Simulation summary

| crystal | space group | method | result |
|---|---|---|---|
| YSH | P-6m2 | GGA-PBEsol | unit cell volume 43.57 Å³; number of atoms in the cell 3 |
| Zn2O(CN2) | P-4m2 | r2SCAN+rVV10 | unit cell volume 73.80 Å³; number of formula units Z 1 |
| HfNbSe3Te | P3m1 | r2SCAN+rVV10 | unit cell volume (Z = 1) 149.5 Å³ |
| Y3Mg2Au3Cd | Amm2 | r²SCAN | unit cell volume 406.1 Å³; number of formula units Z 2 |
| Cu | - | revPBE | unit cell volume (4 atoms) 49.26 Å³ |
| BaSrHfZrO6 | F-43m | GGA-PBEsol | unit cell volume 569.4 Å³; number of formula units Z 4 |
| Fe3Ga2 | R-3m | r²SCAN | unit cell volume (hexagonal axes) 189.9 Å³; number of atoms in the cell 15 |
| Li3Mg2AuO6 | C2/m | r²SCAN | unit cell volume (24 atoms) 224.6 Å³ |
| trigonal Ti2C | R-3m | MACE-MPA-0 (machine-learned potential) | unit cell volume (hexagonal axes, 9 atoms) 118.4 Å³ |
| ordered Na0.5Li0.5GaTe2 | I-4 | DFT-LDA | unit cell volume 495.8 Å³; number of atoms in the cell 16 |
| Rh2GaAl | Fm-3m | r²SCAN | unit cell volume 213.6 Å³; number of formula units Z 4 |
| NaAsSe3 | C2/m | GGA-PBEsol | unit cell volume (20 atoms) 523.4 Å³; volume per atom 26.17 Å³ |